compound	symmetry	theory	result
tetragonal PtPdSi₄	P4/mmm	OFR2	volume of the unit cell (Z = 1) 95.54 Å³
orthorhombic Sc₂Zr₂SiGe₃As₄	Fmm2	PBEsol	volume of the unit cell 877.6 Å³; number of formula units Z 4
tetragonal CaHf₂W₂S₆	P4/mmm	CHGNet 0.3.0 (machine-learned potential)	volume of the unit cell (11 atoms) 210.9 Å³; volume per atom 19.17 Å³
monoclinic NbMoS₄	Pm	optB88-vdW	volume of the unit cell (Z = 1) 113.9 Å³
monoclinic ordered Ga₀.₂₅Al₀.₇₅As	Cc	PET-OMAD-S (machine-learned potential)	volume of the unit cell 731.8 Å³; number of atoms in the cell 32
tetragonal Pd₅CdAs	P4/mmm	MACE-MPA-0 (machine-learned potential)	volume of the unit cell (Z = 1) 116.2 Å³
K2GaSbSe4	C2	r2SCAN	volume of the unit cell (Z = 2) 462.6 Å³; volume per atom 28.91 Å³
rhombohedral lead sulphide (PbS)	R3m	r2SCAN	volume of the unit cell (hexagonal axes, Z = 27) 3125 Å³
Tl2SnI4	Cmmm	r²SCAN+rVV10	volume of the unit cell 643.2 Å³; number of atoms in the cell 14
orthorhombic scandium oxide chloride (ScOCl)	Pmmn	r2SCAN	volume of the unit cell (Z = 2) 115.9 Å³
rhombohedral MgLa₂NbO₆	R-3	SevenNet-0 (machine-learned potential)	volume of the unit cell (hexagonal axes, 30 atoms) 391.7 Å³
monoclinic BaSrCoO₃	C2/c	PBE+U	volume of the unit cell (48 atoms) 794.9 Å³